Calculated properties

## Li$_{4}$ZnSi$_{2}$ (R-3m, #166), wavelength: 633, thickness: 10
r2SCAN+rVV10 results
variation of reflectance R with polarisation at 633 nm: 1 points

## YbNiH$_{3}$ (Pm-3m, #221), wavelength: 633, thickness: 10
DFT (r2SCAN) results
variation of reflectance R with polarisation at 633 nm: 0 points